Computed values

Zn3Al3Ga2 (R-3m) by WC -> conventional cell volume (hexagonal axes) 383.0 Å³, number of formula units Z 3
monoclinic Hf1 N2 Nb1 (No. 12) by PET-MAD-S 1.6 (machine-learned potential) -> conventional cell volume (8 atoms) 89.96 Å³, volume per atom 11.24 Å³